r²SCAN+rVV10 run on Pnma BaBr2(100) grown on P42/mnm SnO2(100) finished: work of separation (WoS) = 0.77 J m⁻², shortest distance across the interface = 2.68 Å, potential step due to the interface dipole = -0.05 eV
r²SCAN+rVV10 run on Fm-3m Ag(110) grown on Ia-3 Sc2O3(110) (remark: this method failed a lab check: work of separation) finished: work of separation (WoS) = 0.90 J m⁻²
r²SCAN+rVV10 run on C40-structured TaSi2(11−21) covered by V(110) (remark: this method failed its lab check) finished: interfacial cleavage energy = 4.88 J m⁻², adhesion work (no more than twice the surface energy of the metal) = 4.88 J m⁻², θ_c = 48 degrees
r²SCAN+rVV10 run on Au(001) on YF3(001) (β-YF3 structure) (remark: this method failed a lab check: a work of adhesion's change between two substrates) finished: interfacial cleavage energy = 0.570 J m⁻², adhesion work (no more than twice the surface energy of the metal) = 0.568 J m⁻², θ_c = 126 degrees
r²SCAN+rVV10 run on Fm-3m Al(100) grown on F-43m BN(110) (remark: this method failed a lab check: work of separation) finished: work of separation (WoS) = 1.27 J m⁻²
r²SCAN+rVV10 run on Cmcm Sr3Sn2O7(100) grown on R-3m NaHoS2(10-14) finished: work of separation (WoS) = 1.41 J m⁻², shortest distance across the interface = 2.27 Å, potential step due to the interface dipole = -2.68 eV
r²SCAN+rVV10 run on P63/mmc WS2(0001) grown on R-3m Sr3V2O8(0001) finished: work of separation (WoS) = 0.388 J m⁻², shortest distance across the interface = 3.22 Å, potential step due to the interface dipole = 0.543 eV
r²SCAN+rVV10 run on Pnma GdScO3(100) grown on F-43m AlSb(110) finished: work of separation (WoS) = 1.01 J m⁻², shortest distance across the interface = 1.75 Å, potential step due to the interface dipole = -1.13 eV
r²SCAN+rVV10 run on Cu(001) on VN(110) (rock salt structure) finished: interfacial cleavage energy = 2.85 J m⁻², adhesion work (no more than twice the surface energy of the metal) = 2.85 J m⁻², θ_c = 65.9 degrees, equilibrium interfacial distance d_0 = 1.87 Å
r²SCAN+rVV10 run on P21/c Ca3WO6(010) on Cmce P(010), fit 2 finished: work of separation (WoS) = 0.565 J m⁻², shortest distance across the interface = 1.71 Å, potential step due to the interface dipole = -1.63 eV
r²SCAN+rVV10 run on I4/mmm Pa(110) grown on Fm-3m PbSe(111) (remark: this method failed a lab check: work of separation) finished: work of separation (WoS) = 1.66 J m⁻²
r²SCAN+rVV10 run on P41212 Ti5Si4(001) grown on P63/mmc AuSn(10-11) finished: work of separation (WoS) = 2.74 J m⁻², shortest distance across the interface = 2.46 Å
r²SCAN+rVV10 run on Cmcm CaAg(010) grown on P63/mmc MoS2(0001) (remark: this method failed a lab check: work of separation) finished: work of separation (WoS) = 0.97 J m⁻²
r²SCAN+rVV10 run on P-4m2 AlInAs2(112) [zincblende (110)] grown on P-4m2 InGaAs2(100) [zincblende (110)], fit 4 finished: interfacial separation energy per unit area = 1.59 J m⁻², minimum film–substrate interatomic distance = 2.46 Å, interface dipole barrier = -0.12 eV
r²SCAN+rVV10 run on Fm-3m BaO(100) grown on F-43m ZnTe(110), fit 2 finished: work of separation (WoS) = 0.370 J m⁻², shortest distance across the interface = 1.84 Å, potential step due to the interface dipole = -1.25 eV
r²SCAN+rVV10 run on Fd-3m CoAl2O4(100) grown on Pm-3m SrTiO3(100) finished: work of separation (WoS) = 2.31 J m⁻², shortest distance across the interface = 1.87 Å, potential step due to the interface dipole = 1.37 eV
r²SCAN+rVV10 run on R-3m MoB2(10-14) on P4mm BaTiO3(210) (remark: this method failed a lab check: work of separation) finished: work of separation (WoS) = 1.62 J m⁻²
r²SCAN+rVV10 run on Pm-3m Pd3Sn(110) grown on Cc Cu2GeSe3(010) (remark: this method failed a lab check: work of separation) finished: work of separation (WoS) = 1.81 J m⁻²
r²SCAN+rVV10 run on Fm-3m Ag(111) grown on R-3m YOF(0001) (remark: this method failed a lab check: work of separation) finished: work of separation (WoS) = 0.45 J m⁻²
r²SCAN+rVV10 run on ruthenium diboride-structured RuB2(110) covered by Ir(111) finished: interfacial cleavage energy = 4.33 J m⁻², adhesion work (no more than twice the surface energy of the metal) = 4.33 J m⁻², equilibrium interfacial distance d_0 = 1.78 Å
r²SCAN+rVV10 run on P213 ZrOS(110) grown on Pnma SrHfO3(001) finished: work of separation (WoS) = 1.89 J m⁻², shortest distance across the interface = 2.02 Å, potential step due to the interface dipole = 1.56 eV
r²SCAN+rVV10 run on Fm-3m NbN(100) on Pmn21 Cu2MgSiSe4(010) (remark: this method failed a lab check: work of separation) finished: work of separation (WoS) = 0.843 J m⁻²
r²SCAN+rVV10 run on P63mc GaN(11-20) on Fdd2 TiP2S6(100) finished: work of separation (WoS) = 0.48 J m⁻², shortest distance across the interface = 1.67 Å, potential step due to the interface dipole = -0.17 eV
r²SCAN+rVV10 run on C2/m Sb2AsS2(20-1) grown on Fdd2 Ba3P4(010) finished: work of separation (WoS) = 0.655 J m⁻², shortest distance across the interface = 2.65 Å, potential step due to the interface dipole = 1.25 eV